Compound, Symmetry, Theory, Sommerfeld coefficient [mJ/(mol K²)]
NbZr2Zn3, "P4/mmm, No. 123", PBEsol+DMFT, 9.930